{"formula": "Cu2TlRb3F9", "sg": "P-3m1", "xc": "DFT (r2SCAN)", "cell volume [Å³]": 230.9, "number of atoms in the cell": 15}